First-principles data

Crystal; Symmetry; Theory; Result
C16H8S4Se4; P-1; r²SCAN + SOC; "valence spin splitting 0.00 meV; valence spin splitting coefficient α 0.00 eV Å; conduction spin splitting 0.00 meV; conduction spin splitting coefficient α 0.00 eV Å"
monoclinic C6ON4; P2_1/c, No. 14; r²SCAN + SOC; "valence spin splitting 0.00 meV; valence spin splitting coefficient α 0.00 eV Å; conduction spin splitting 0.00 meV; conduction spin splitting coefficient α 0.00 eV Å"
Na3Ta3WN8; R-3m; r²SCAN + SOC; "valence spin splitting 0.00 meV; valence spin splitting coefficient α 0.00 eV Å; conduction spin splitting 0.00 meV; conduction spin splitting coefficient α 0.00 eV Å"
tetragonal Cs2CaH4; I4/mmm, No. 139; r²SCAN + SOC; "valence spin splitting 0.00 meV; valence spin splitting coefficient α 0.00 eV Å; conduction spin splitting 0.00 meV; conduction spin splitting coefficient α 0.00 eV Å"
triclinic C15H11FO; P-1, No. 2; r²SCAN + SOC; "valence spin splitting 0.00 meV; valence spin splitting coefficient α 0.00 eV Å; conduction spin splitting 0.00 meV; conduction spin splitting coefficient α 0.00 eV Å"
tetragonal Ba2AgCuTe2F2; P-4m2, No. 115; r²SCAN + SOC; "valence spin splitting 0.00 meV; conduction spin splitting 0.00 meV; conduction spin splitting coefficient α 0.11 eV Å"
monoclinic SrBOF3; P2_1/c, No. 14; r²SCAN + SOC; "valence spin splitting 0.00 meV; valence spin splitting coefficient α 0.00 eV Å; conduction spin splitting 0.00 meV; conduction spin splitting coefficient α 0.00 eV Å"
triclinic MoNF3; P-1, No. 2; r²SCAN + SOC; "valence spin splitting 0.00 meV; valence spin splitting coefficient α 0.00 eV Å; conduction spin splitting 0.00 meV; conduction spin splitting coefficient α 0.00 eV Å"
cubic Tl2AgGaF6; Fm-3m, No. 225; r²SCAN + SOC; "valence spin splitting 0.00 meV; valence spin splitting coefficient α 0.00 eV Å; conduction spin splitting 0.00 meV; conduction spin splitting coefficient α 0.00 eV Å"
orthorhombic Rb2MoO2F4; Cmc2_1, No. 36; r²SCAN + SOC; "valence spin splitting 0.00 meV; conduction spin splitting 6 meV"
triclinic C30H20Cl2; P-1, No. 2; r²SCAN + SOC; "valence spin splitting 0.00 meV; valence spin splitting coefficient α 0.00 eV Å; conduction spin splitting 0.00 meV; conduction spin splitting coefficient α 0.00 eV Å"
orthorhombic Ba3BP3O12; Ibca, No. 73; r²SCAN + SOC; "valence spin splitting 0.00 meV; valence spin splitting coefficient α 0.00 eV Å; conduction spin splitting 0.00 meV; conduction spin splitting coefficient α 0.00 eV Å"
triclinic C13H13AgN2O2S; P-1, No. 2; r²SCAN + SOC; "valence spin splitting 0.00 meV; valence spin splitting coefficient α 0.00 eV Å; conduction spin splitting 0.00 meV; conduction spin splitting coefficient α 0.00 eV Å"
hexagonal Ba3InBi3; P6_3/m, No. 176; r²SCAN + SOC; "valence spin splitting 0.00 meV; valence spin splitting coefficient α 0.00 eV Å; conduction spin splitting 0.00 meV; conduction spin splitting coefficient α 0.00 eV Å"
rhombohedral Cd2ScPaO6; R3, No. 146; r²SCAN + SOC; "valence spin splitting 130 meV; conduction spin splitting 0.00 meV"
Zn2PaNpO8; C2/m; r²SCAN + SOC; "valence spin splitting 0.00 meV; valence spin splitting coefficient α 0.00 eV Å; conduction spin splitting 0.00 meV; conduction spin splitting coefficient α 0.00 eV Å"
monoclinic Ca3P2F; C2/c, No. 15; r²SCAN + SOC; "valence spin splitting 0.00 meV; valence spin splitting coefficient α 0.00 eV Å; conduction spin splitting 0.00 meV; conduction spin splitting coefficient α 0.00 eV Å"
marcasite-type iron diselenide; -; r²SCAN + SOC; "valence spin splitting 0.00 meV; valence spin splitting coefficient α 0.00 eV Å; conduction spin splitting 0.00 meV; conduction spin splitting coefficient α 0.00 eV Å"